Simulation summary

When free carriers (electrons) in SrNb4O11 (strontium niobium oxide) in P6322, hexagonal is calculated with HSE06+SOC, the thermopower at 600 K for a doping level of 1e+18 cm⁻³ is -777 μV/K, the thermopower at 600 K for a doping level of 1e+19 cm⁻³ is -579 μV/K, the thermopower at 600 K for a doping level of 1e+20 cm⁻³ is -382 μV/K and the thermopower at 600 K for a doping level of 1e+21 cm⁻³ is -191 μV/K.

We ran r2SCAN meta-GGA on Cr4SnSe8 (chromium tin selenide) in R-3m, rhombohedral and found that its heat of formation is -0.68 eV atom⁻¹.

We ran r2SCAN meta-GGA on Sr4RhNbO8 (strontium rhodium niobium oxide) in Cmmm, orthorhombic and found that its hull distance is 0.0 meV/atom, its cohesive energy (E_coh) is 5.78 eV atom⁻¹ and its ρ is 5.69 g/cm^3.

We ran HSE06 hybrid DFT on ordered Sn0.125Si0.875 in P-4m2, tetragonal (lattice fixed to that of GeSi7) and found that its calculated min. direct gap is 0.762 eV.

When TaW2N3 (tantalum tungsten nitride) in R32, rhombohedral is calculated with r2SCAN meta-GGA, the ρ is 15.67 g/cm^3, the average distance from each atom to its closest neighbor is 2.203 Å, the length of lattice vector a is 5.008 Å, the c is 8.643 Å, the average distance from W to its 6 nearest neighbors is 2.205 Å and the average distance from Ta to its 6 nearest neighbors is 2.204 Å.

When NiGe(OH)6 in P21 is calculated with r2SCANh (remark: the magnetic order is undecided), the magnetization M is 0.00 Bohr magnetons per atom.

When the Y-Cu-Sn compound YCu2Sn2 in P4/nmm, tetragonal is calculated with r2SCAN meta-GGA, the Re(ε) at 633 nm is 1.9 and the ε2 at 633 nm is 23.

When ScIr2SiB in I4mm, tetragonal is calculated with r2SCAN meta-GGA (remark: metallic, and in good metals electrons carry most of the heat), the B/G is 1.82, the longitudinal sound velocity is 5.82 km s⁻¹, the transverse sound velocity is 3.28 km s⁻¹, the vm is 3.65 km s⁻¹, the Debye temperature is 453 K and the κph,min is 1.2 W m-1 K-1.